First-principles data

We ran DFT-HSE06 on Ruddlesden–Popper bilayer strontium ruthenate (Ccce, orthorhombic) and found that its smallest principal electron effective mass is 2.5 m_e, its electron effective mass along the heaviest direction is 6.5 m_e, its electron effective mass m_n* (density of states) is 2.8 m_e, its conduction-band effective DOS at room temperature is 1.2e+20 cm⁻³, its valence-band hole effective mass is 2.7 m_e and its hole effective mass along the lightest direction is 1.8 m_e.
When Ca3Ni2O7 (Cmc2_1, orthorhombic) is calculated with DFT-HSE06, the smallest principal electron effective mass is 0.26 m_e, the electron effective mass along the heaviest direction is 18 m_e, the electron effective mass m_n* (density of states) is 0.50 m_e, the conduction-band effective DOS at room temperature is 8.8e+18 cm⁻³, the valence-band hole effective mass is 1.6 m_e and the hole effective mass along the lightest direction is 1.1 m_e.